{"compound": "K₃U₂TiS₆", "space_group": "C2/m", "method": "DFT-r2SCAN", "transport spin polarization Pt [%]": 100}